First-principles data

r²SCAN run on Tm2MgC (space group R-3m) finished: G-modulus = 37 GPa, modulus of elasticity = 92 GPa
r²SCAN run on YPd2Pt3 (space group P6/mmm) finished: G-modulus = 72.1 GPa, modulus of elasticity = 191 GPa, Poisson ratio = 0.33, D_calc = 13.7 g cm⁻³, bulk modulus (K) = 186 GPa, universal anisotropy index A^U = 0.15
r²SCAN+rVV10 run on HfSe (space group P-6m2) finished: G-modulus = 85 GPa, modulus of elasticity = 213 GPa
r²SCAN run on Cr2ZrSe4 (space group C2/m) finished: G-modulus = 36.8 GPa, modulus of elasticity = 93.7 GPa, Poisson ratio = 0.27, D_calc = 5.62 g cm⁻³, bulk modulus (K) = 68.3 GPa, universal anisotropy index A^U = 0.30
r²SCAN run on SrCdB2O5 (space group C2/c) finished: G-modulus = 37.0 GPa, modulus of elasticity = 98.0 GPa, Poisson ratio = 0.33, D_calc = 4.68 g cm⁻³, bulk modulus (K) = 92.8 GPa, universal anisotropy index A^U = 0.53
r²SCAN+U run on Sr2Co2O5 (space group Cm) finished: G-modulus = 36.1 GPa, modulus of elasticity = 93.9 GPa, Poisson ratio = 0.30, D_calc = 4.96 g cm⁻³, bulk modulus (K) = 75.7 GPa, universal anisotropy index A^U = 0.28
r²SCAN run on Al2IrO6 (space group P4_2/mnm) finished: G-modulus = 129 GPa, modulus of elasticity = 329 GPa, Poisson ratio = 0.28, D_calc = 6.67 g cm⁻³, bulk modulus (K) = 244 GPa, universal anisotropy index A^U = 0.91
r²SCAN+rVV10 run on Ge2Sb2Se5 (space group P-3m1) finished: G-modulus = 20.9 GPa, modulus of elasticity = 51.8 GPa, Poisson ratio = 0.24, D_calc = 5.69 g cm⁻³, bulk modulus (K) = 28.9 GPa, universal anisotropy index A^U = 2.0